DFT results

At the DFT (LDA) level, Pt₂MnGa (No. 225) (remark: another spin order may be lower) shows a total spin moment per formula unit of 3.96 μB. According to DFT (r2SCAN), Ba₂PbO₃ (No. 8) has a total spin moment per formula unit of 0.00 μB. At the DFT (r2SCAN) level, B19 MoRh (Pmma) shows a total spin moment per formula unit of 0.00 μB. According to rVV10+SOC, PuBr₃ (No. 63) (remark: another spin order may be lower) has a total spin moment per formula unit of 4.72 μB. According to optB88-vdW, As₂Se₂S (No. 36) has a total spin moment per formula unit of 0.00 μB. According to DFT (r2SCAN), Li₃Cu₂P₂ (No. 156) has a total spin moment per formula unit of 0.00 μB. According to DFT (r2SCAN), Li₂VCoAs₂ (No. 115) has a total spin moment per formula unit of 0.00 μB. At the DFT (r2SCAN) level, KNaGa₂H₆ (No. 163) shows a total spin moment per formula unit of 0.00 μB. According to r2SCAN+rVV10, Sr₆Bi₂AsSe (No. 14) has a total spin moment per formula unit of 0.97 μB. At the DFT (r2SCAN) level, TlInTeO₆ (No. 150) shows a total spin moment per formula unit of 0.00 μB. At the DFT (PBEsol) level, VWSe4 (Cmmm) shows a total spin moment per formula unit of 0.36 μB. At the HSEsol level, Cu2ZnNiO4 (P4122) shows a total spin moment per formula unit of 0.00 μB. According to r2SCAN+rVV10, Mn7ZnN2 (P4/mmm) has a total spin moment per formula unit of 11.52 μB. According to DFT (r2SCAN), SrAcRh (No. 62) has a total spin moment per formula unit of 0.00 μB. According to DFT (r2SCAN), CaLa₅In₄ (No. 123) has a total spin moment per formula unit of 0.00 μB. At the r2SCAN+U level, γ-Fe₂WO₆ shows a total spin moment per formula unit of 0.00 μB.